Calculated properties

formula & symmetry & case & theory & remark & result \\
\hline
magnesia & P6$_{3}$/mmc & at a temperature of 600 K & DFT-r2SCAN & - & lattice thermal conductivity κ$_{L}$ in the a direction 12 W m-1 K-1; lattice thermal conductivity κ$_{l}$ in the b direction 12 W m-1 K-1; κ$_{L}$,c 8.3 W m-1 K-1 \\
ZrHf2Ru3 & P4/mmm & - & DFT-HSE06 & - & density of electronic states g(E) within roughly 0.2 eV on either side of the Fermi level 0.160 states/eV per atom \\
MgHg$_{4}$Te$_{5}$ (magnesium mercury telluride) & I$\bar{4}$m2 & - & HSE06 + spin-orbit coupling & - & S$_{a}$ (undoped, 300 K) -308 uV/K; S$_{a}$ (undoped, 600 K) -158 uV/K; S$_{a}$ (undoped, 900 K) -115 uV/K; intrinsic Seebeck coefficient along the c axis at 300 K -311 uV/K; intrinsic Seebeck coefficient along the c axis at 600 K -182 uV/K; intrinsic Seebeck coefficient along the c axis at 900 K -151 uV/K \\
ZnInAlO$_{4}$ (zinc indium aluminum oxide) & Cmcm & - & r2SCAN with independent particles and HSE06's gap, where absorption reaches 1 per μm & by direct transitions alone, 0.48 eV above the indirect gap & optical absorption edge taken at α = 1 μm⁻¹ 3.83 eV \\
Ag$_{4}$Bi$_{3}$GeTe$_{8}$ & R$\bar{3}$m & - & r2SCAN+rVV10 & - & plasma energy ħω_p 2.56 eV; rms Fermi velocity ⟨v_F²⟩^(1/2) 5.53 ×10⁵ m/s; figure of merit ρ$_{0λ}$ 42.9 ×10⁻¹⁶ Ω m²; ω$_{p}$,min 2.46 eV; maximum plasma frequency 2.61 eV; resistivity scaling figure of merit ρλ for the best axis 41.4 ×10⁻¹⁶ Ω m² \\
GaN/Al0.375Ga0.625N on AlN(0001) & - & - & HSE06 + spin-orbit coupling & - & ΔE$_{c}$ (second layer relative to the first layer) 0.452 eV; calculated bandgap of the first layer 3.325 eV; calculated bandgap of the second layer 4.133 eV \\
AlInGe$_{2}$O$_{7}$ & Imma & - & DFT-r2SCAN & doubtful: the cell and its end members may not have kept one structure & ΔE$_{mix}$ vs. Fd$\bar{3}$m In$_{2}$Ge$_{2}$O$_{7}$ and Fd$\bar{3}$m Al$_{2}$Ge$_{2}$O$_{7}$ -5.825 meV atom⁻¹ \\
RhV3S6 & P-1 & - & r2SCAN+U & without LO-TO splitting & highest-frequency Γ mode without LO–TO splitting 381 1/cm \\
InO(OH) & Pmn21 & - & DFT-r2SCAN & - & mean In on-site force constant 263 N/m; mean O on-site force constant 255 N/m; mean H on-site force constant 187 N/m \\
shandite-type Rh$_{3}$Sn$_{2}$S$_{2}$ & - & - & DFT-r2SCAN & - & Curie transition temperature 44 K; T$_{MF}$ 52 K; Curie–Weiss θ 52 K; bandwidth of the spin-wave dispersion 225 meV \\
PbZnO$_{2}$ (lead zinc oxide) & Pnma & P = 8 GPa & DFT-HSE06 & - & mean atomic volume 13.8 Å³/atom \\
CuBS2 & I-42d & +1.6% biaxial strain in the (100) plane, other dimensions held & DFT-PBEsol & - & electron band mass 0.45 mₑ \\